First-principles data

ThCr2Si2-type As₂BaCo₂ (space group I4/mmm, no. 139) by AM05 (remark: other calculations of this phase find no net moment) → total spin moment per formula unit 1.03 μB
As₂BaCrCu (space group I4̄m2, no. 119) by LDA → magnetic moment 2.89 μB/formula unit